DFT results

| compound | space group | method | total magnetic moment allowing for noncollinear order [μB per formula unit] |
|---|---|---|---|
| trigonal Rh5InFe6O18 | P-31m | r2SCAN+U, by a search for non-collinear orders | 0.00 |